Calculated properties

AgSn2Sb [R-3m], -1.5% biaxial strain in the (0001) plane, other dimensions held / DFT (LDA) / DOS within ~0.2 eV of EF: 0.403 states/eV per atom / mean carrier speed at the Fermi energy: 9.949 10⁵ m/s / E_strain: 5.159 meV atom⁻¹ / mean in-plane normal stress in the tension-positive convention: -2.269 GPa